Computed values

| Formula | Symmetry | Functional | Result |
|---|---|---|---|
| tetragonal Lu₂SeSi | P4/mmm | GGA-PBEsol | conventional cell volume 87.03 Å³; number of atoms in the cell 4 |
| orthorhombic O₆Sr₂TiZr | Amm2 | GGA-PBE | conventional cell volume 272.0 Å³; number of formula units Z 2 |